With Meep, on r2SCAN, we obtain for K2NiF4-type Ba2O4Ru an optical transmission through the wire-grid polarizer (WGP) at 248 nm of 66 %.